HISS gives MnZnP<sub>2</sub>O<sub>7</sub> [C2, monoclinic] a theoretical E<sub>gap</sub> of 5.88 eV.